DFT results

cubic UN by PBE => magnetization M 0.65 Bohr magnetons per atom
fluorite-type SrCl₂ by r2SCAN => formation energy -2.84 eV per atom; vs experiment: formation enthalpy -828.9 kJ/mol (cubic, 298 K)